compound  space group  theory  calculated bandgap Eg for a single spin orientation [eV]
Sr3FeSn2O9  P-3m1  HSE06 hybrid DFT  3.51